Compound, Space group, Functional, Result
tetragonal ZrHfC₂, P4/mmm, "the bands' velocities (r²SCAN, with PBEsol's spin-orbit correction)", ħω_p (r²SCAN) 3.17 eV
rhombohedral Ti₅Mg₂C₃, R3̄m, r2SCAN, "ħω_p (r²SCAN) 3.31 eV; r2SCAN square-wire resistivity ρ (w = 8 nm, T = 300 K) 22.8 μΩ·cm; phonon contribution to the resistivity at 77 K (Ziman formula, r2SCAN meta-GGA) 1.66 μΩ·cm; Drude momentum relaxation time at room temperature calculated with r²SCAN 22.7 fs; temperature coefficient of resistivity (TCR) due to electron-phonon scattering at room temperature, calculated with r2SCAN 0.428 % per K; resistivity anisotropy ρ_max/ρ_min (r2SCAN) 6.27"
Li3Cu3Ga2, R3m, r2SCAN, "ħω_p (r²SCAN) 7.50 eV; r2SCAN square-wire resistivity ρ (w = 8 nm, T = 300 K) 16.7 μΩ·cm; phonon contribution to the resistivity at 77 K (Ziman formula, r2SCAN meta-GGA) 1.36 μΩ·cm; Drude momentum relaxation time at room temperature calculated with r²SCAN 10.7 fs; temperature coefficient of resistivity (TCR) due to electron-phonon scattering at room temperature, calculated with r2SCAN 0.368 % per K; resistivity anisotropy ρ_max/ρ_min (r2SCAN) 1.33"